At the r²SCAN level, the (110) surface plane of sodium indium tungstate (No. 13) (half a plane of O termination above half a plane of O, WO, In, half a plane of O and 2 O, from the bulk band edges) shows a surface electron affinity χ of 4.47 eV.